Al32O45 (R32, rhombohedral) | DFT-r2SCAN | unit-cell volume (hexagonal axes, Z = 3) 2030 Å³ | volume per atom 8.790 Å³
L12 lanthanum tristannide (Pm-3m, cubic) | DFT-r2SCAN | volume of the conventional unit cell 110.6 Å³ | number of atoms in the cell 4 | volume per atom 27.66 Å³